## AlB$_{2}$N$_{3}$ (Imm2, no. 44)
DFT-PBEsol results
lowest Γ-point phonon frequency excluding acoustic modes (imaginary reported as negative): 349.4 cm^-1
directionally averaged linear coefficient of thermal expansion (CTE) at 300 K: 2.504 ppm/K
Grüneisen constant γ at 300 K: 0.877
constant-pressure heat capacity at 300 K: 67.74 J/(mol K)
absolute entropy at 298.15 K: 36.420 J/(mol K)

## Sr3AlO (Pm-3m)
PET-OMAD-S (machine-learned potential) results
lowest Γ-point phonon frequency excluding acoustic modes (imaginary reported as negative): 81.23 cm^-1
directionally averaged linear coefficient of thermal expansion (CTE) at 300 K: 15.54 ppm/K
Grüneisen constant γ at 300 K: 1.310
constant-pressure heat capacity at 300 K: 120.60 J/(mol K)
absolute entropy at 298.15 K: 186.55 J/(mol K)